Simulation summary

With r2SCAN, we obtain for tetragonal LaAsS (space group #139) a width of hyperbolic range of 1.81 eV and a mean interband ε2 from 800 to 2500 nm of 5.1.